DFT results

| Formula | Functional | Remark | Result |
|---|---|---|---|
| tetragonal ZnSnP2 (101)/tetragonal ZnGeP2 (101) | r2SCAN+rVV10 | - | work of separation 2.11 J/m²; shortest distance across 2.32 Å |
| Cmc21 Sr2Nb2O7(010) on Fd-3m Ge(110) | r2SCAN+rVV10 | - | work of separation 0.77 J/m²; shortest distance across 1.99 Å; interface dipole -1.04 eV |
| cubic LiF (100)/cubic CdSe (100) | r2SCAN+rVV10 | - | work of separation 0.292 J/m²; shortest distance across 2.51 Å; interface dipole -0.934 eV |
| tetragonal Fe2B (001)/hexagonal NiSb (10-10), lattice match 2 | r2SCAN+rVV10 | - | work of separation 2.50 J/m²; shortest distance across 2.07 Å; contact potential 0.519 eV |
| trigonal ZrTe2 (0001)/tetragonal RbAlF4 (100), lattice match 2 | r2SCAN+rVV10 | this method failed a lab check: work of separation | work of separation 0.197 J/m² |
| trigonal MgCl2 (0001)/tetragonal InGaSb2 (112) [zincblende (110)] | r2SCAN+rVV10 | - | work of separation 0.141 J/m²; shortest distance across 3.75 Å; interface dipole -0.0632 eV |
| rhombohedral B13C2 (0001)/hexagonal Ru (0001), lattice match 2 | r2SCAN+rVV10 | - | work of separation 5.52 J/m²; shortest distance across 2.12 Å; contact potential -0.348 eV |
| hexagonal AlB2 (10-11)/HfO2 (110) [Pca21] | r2SCAN+rVV10 | this method failed a lab check: work of separation | work of separation 1.80 J/m² |
| cubic Rh2P (111)/cubic PaN (111) | r2SCAN+rVV10 | - | work of separation 4.44 J/m²; shortest distance across 2.46 Å; contact potential 1.52 eV |
| Pm-3n Nb3Ge(110) on F-43m CdTe(110) | r2SCAN+rVV10 | this method failed a lab check: work of separation | work of separation 2.25 J/m² |
| P42/mnm MgF2(100) on I4/mmm K2HgO2(101), fit 2 | r2SCAN+rVV10 | - | work of separation 0.182 J/m²; shortest distance across 2.87 Å; interface dipole 0.656 eV |
| P-4m2 AlInAs2(001) [zincblende (100)] on C2/m Ga2O3(100) | r2SCAN+rVV10 | - | work of separation 0.62 J/m²; shortest distance across 2.26 Å; interface dipole 0.14 eV |